DFT results

PBEsol+D3(BJ) predicts that SnCdSe [No. 67] has a 589 nm reflectivity of 65.74 %, a real refractive index (589 nm) of 3.983, an extinction coefficient at 589 nm of 4.656, a real refractive index (193 nm) of 0.849 and an extinction coefficient at 193 nm of 1.523.
PBEsol gives AgAu3 [No. 25] a 589 nm reflectivity of 68.72 %, a real refractive index (589 nm) of 1.133, an extinction coefficient at 589 nm of 3.152, a real refractive index (193 nm) of 1.439 and an extinction coefficient at 193 nm of 1.350.
PBEsol gives NbZr2B4 [No. 71] (constrained to the Ti2NbB4 lattice) a 589 nm reflectivity of 54.24 %, a real refractive index (589 nm) of 3.583, an extinction coefficient at 589 nm of 3.212, a real refractive index (193 nm) of 2.068 and an extinction coefficient at 193 nm of 2.228.
r2SCAN gives Mo2N [I41/amd] (+2.4% uniaxial strain along [110]) a 589 nm reflectivity of 57.44 %, a real refractive index (589 nm) of 4.280 and a real refractive index (193 nm) of 1.561.
TPSS gives InHf4C3 [No. 194] a 589 nm reflectivity of 48.98 %, a real refractive index (589 nm) of 3.353, an extinction coefficient at 589 nm of 2.709, a real refractive index (193 nm) of 1.928 and an extinction coefficient at 193 nm of 1.974.
PBEsol gives In5AgAu3 [No. 119] a 589 nm reflectivity of 71.21 %, a real refractive index (589 nm) of 2.128, an extinction coefficient at 589 nm of 4.448 and an extinction coefficient at 193 nm of 1.573.
MS0 predicts that Pb2Nb3Ti3 [No. 155] (constrained to the Ti3Nb3Pt2 lattice) has a 589 nm reflectivity of 58.96 %, a real refractive index (589 nm) of 3.256, an extinction coefficient at 589 nm of 3.690, a real refractive index (193 nm) of 1.898 and an extinction coefficient at 193 nm of 2.320.
r2SCAN predicts that ZnHg2S2Se [No. 107] (constrained to the Cd2ZnS2Se lattice) has a 589 nm reflectivity of 31.12 %, a real refractive index (589 nm) of 3.405, an extinction coefficient at 589 nm of 0.608, a real refractive index (193 nm) of 1.254 and an extinction coefficient at 193 nm of 1.736.
SOGGA gives Y4P3Bi [No. 221] (under 1 GPa) a 589 nm reflectivity of 37.98 %, a real refractive index (589 nm) of 3.091, an extinction coefficient at 589 nm of 1.788, a real refractive index (193 nm) of 1.702 and an extinction coefficient at 193 nm of 2.117.
r2SCAN predicts that β-mercury sulfide [No. 216] has a 589 nm reflectivity of 26.10 %, a real refractive index (589 nm) of 2.915, an extinction coefficient at 589 nm of 0.671, a real refractive index (193 nm) of 1.802 and an extinction coefficient at 193 nm of 1.432. Experiment gives HgS (F-43m) a refractive index of 3.37 (at 589 nm, cation coordination 4, mean if anisotropic).
r2SCAN predicts that In2B2Al3As7 [No. 160] ((0001) biaxial strain, ε∥ = -3%, ε⊥ = 0) has a 589 nm reflectivity of 31.68 %, a real refractive index (589 nm) of 3.544, an extinction coefficient at 589 nm of 0.323, a real refractive index (193 nm) of 1.492 and an extinction coefficient at 193 nm of 2.842.
r2SCAN gives Pd5YSe [No. 123] a 589 nm reflectivity of 51.90 %, a real refractive index (193 nm) of 1.260 and an extinction coefficient at 193 nm of 1.741.
G0W0+BSE predicts that 8H-SiC [P63mc] (+1.8% shear strain between [11-20] and [1-100]) has a 589 nm reflectivity of 21.08 % and a real refractive index (589 nm) of 2.698. Experimentally, unstrained SiC (phase not stated) has a refractive index of 2.65 (visible).
mBEEF predicts that epsilon-ditungsten carbide (+2% (11-20) biaxial strain) has a 589 nm reflectivity of 52.52 %, a real refractive index (589 nm) of 3.433, an extinction coefficient at 589 nm of 3.044, a real refractive index (193 nm) of 2.239 and an extinction coefficient at 193 nm of 2.224.
MGGAC gives RhIr3La2Ge4 [No. 115] (under 20 GPa) a 589 nm reflectivity of 50.53 %, an extinction coefficient at 589 nm of 2.869, a real refractive index (193 nm) of 1.920 and an extinction coefficient at 193 nm of 1.764.